First-principles data

Q: What does r2SCAN give for HfNiSn half-Heusler?
A: The cell volume is 224.4 Å³ and the number of formula units Z is 4.

Task: estimate the PET-OMat-S (machine-learned potential) result for CuRh$_2$ (No. 164).
Answer: volume of the unit cell 40.48 Å³ and number of formula units Z 1

Task: estimate the PBEsol result for AsBInSb (No. 25).
Answer: cell volume 90.61 Å³ and number of formula units Z 1

Task: estimate the PBEsol result for Ag (Fm-3m).
Answer: cell volume V (4 atoms) 66.74 Å³

Task: estimate the SevenNet-0 (machine-learned potential) result for Fe3Cu4Ga (P4/mmm).
Answer: unit-cell volume 95.64 Å³ and number of formula units Z 1

Task: estimate the B3LYP result for Si.
Answer: unit cell volume 165.1 Å³ and number of atoms in the cell 8

Task: estimate the PET-OMat-S (machine-learned potential) result for Co2Zr3Ge4 (C2/m).
Answer: unit cell volume (18 atoms) 298.6 Å³

Task: estimate the PW91 result for N$_2$NbZr (No. 123).
Answer: volume of the unit cell 45.81 Å³ and number of atoms in the cell 4

Q: What does r2SCAN give for SrCaN4 (C2)?
A: The cell volume V (12 atoms) is 168.3 Å³ and the volume per atom is 14.03 Å³.

Q: What does PBEsol give for HfVN2 (R-3m)?
A: The cell volume V (hexagonal axes, 12 atoms) is 119.3 Å³.

Q: What does PET-OMat-S (machine-learned potential) give for SiTiV (No. 129)?
A: The conventional cell volume (6 atoms) is 87.34 Å³.

Task: estimate the r2SCAN result for LiMoS$_2$ (No. 2).
Answer: cell volume V (16 atoms) 246.6 Å³

Q: What does LDA give for AlGa$_2$InSb$_4$ (No. 8)?
A: The unit cell volume is 475.1 Å³ and the number of atoms in the cell is 16.

Task: estimate the PBEsol+D3(BJ) result for GaSe$_3$Sn (No. 162).
Answer: volume of the conventional unit cell (10 atoms) 239.9 Å³ and volume per atom 23.99 Å³

Q: What does PET-OMat-S (machine-learned potential) give for InLa$_2$Ni$_2$ (No. 127)?
A: The unit cell volume (Z = 2) is 227.4 Å³ and the volume per atom is 22.74 Å³.

Task: estimate the SevenNet-l3i5 (machine-learned potential) result for Ni$_3$Te$_3$Tl (No. 176).
Answer: unit cell volume (Z = 2) 324.7 Å³